{"formula": "HfTa2C3", "sg": "P-3m1", "xc": "SevenNet-0 (machine-learned potential)", "unit-cell volume (Z = 1) [Å³]": 69.86, "volume per atom [Å³]": 11.64}
{"formula": "Ge2SiAs3", "sg": "C2/m", "xc": "r2SCAN+rVV10", "volume of the unit cell (24 atoms) [Å³]": 561.6}